- cubic AuAgCd<sub>2</sub> (Fm-3m, No. 225): vdW-DF-cx density of states within about 0.2 eV of the Fermi level 0.242 states/eV per atom, mean Fermi velocity 14.92 10⁵ m/s, shear modulus (Hill average) 27.09 GPa, Young's modulus (Hill average) 75.18 GPa, elastic constant C11 118.9 GPa, elastic constant C12 107.8 GPa
- monoclinic Zr<sub>2</sub>V<sub>2</sub>WRe (C2/m, No. 12), [010]–[100] shear strain: +3%: PW91 density of states within about 0.2 eV of the Fermi level 0.803 states/eV per atom
- tetragonal Ta<sub>2</sub>Be (I4/mcm, No. 140): LAK density of states within about 0.2 eV of the Fermi level 0.529 states/eV per atom
- (0001) hexagonal germanium surface (P6<sub>3</sub>/mmc, No. 194), film thickness 12.4 Å: PBEsol density of states within about 0.2 eV of the Fermi level 0.464 states/eV per atom
- hexagonal tantalum disilicide (P6<sub>2</sub>22, No. 180), with the lattice vectors of CrSi<sub>2</sub>: LDA density of states within about 0.2 eV of the Fermi level 0.348 states/eV per atom
- tetragonal NbRuAl<sub>2</sub> (I-4m2, No. 119): PBE density of states within about 0.2 eV of the Fermi level 0.544 states/eV per atom, mean Fermi velocity 3.662 10⁵ m/s
- trigonal Ta<sub>2</sub>TiC<sub>3</sub> (P-3m1, No. 164): PBEsol density of states within about 0.2 eV of the Fermi level 0.314 states/eV per atom
- cubic NbWMo<sub>2</sub> (Fm-3m, No. 225): PBE density of states within about 0.2 eV of the Fermi level 0.505 states/eV per atom, mean Fermi velocity 6.808 10⁵ m/s
- ZrTe (P-6m2), -1.2% uniaxial strain along [0001]: PBE (remark: doubtful) density of states within about 0.2 eV of the Fermi level 0.173 states/eV per atom
- tetragonal LaRuGa (P4/nmm, No. 129), with the lattice vectors of LaRuSi: r2SCAN density of states within about 0.2 eV of the Fermi level 0.733 states/eV per atom, Drude plasma energy (mean over directions) 2.763 eV, Drude plasma energy (in the basal plane) 2.931 eV, Drude plasma energy (along c) 2.392 eV, resistivity times mean free path, ρλ (mean over directions) 20.62 10⁻¹⁶ Ω m², resistivity times mean free path, ρλ (in the basal plane) 18.26 10⁻¹⁶ Ω m²
- D022 titanium trialuminide, biaxially strained by -0.75% in the (001) plane: LDA density of states within about 0.2 eV of the Fermi level 0.407 states/eV per atom, mean Fermi velocity 4.802 10⁵ m/s, energy relative to the unstrained cell 1.555 meV/atom, mean in-plane stress, positive in tension -2.248 GPa
- Ti2In (I4/mmm), on the lattice of Ti2Cd: PBEsol density of states within about 0.2 eV of the Fermi level 1.109 states/eV per atom, mean Fermi velocity 2.850 10⁵ m/s, Drude plasma energy (mean over directions) 4.447 eV, Drude plasma energy (in the basal plane) 4.739 eV, Drude plasma energy (along c) 3.794 eV, resistivity times mean free path, ρλ (mean over directions) 8.885 10⁻¹⁶ Ω m²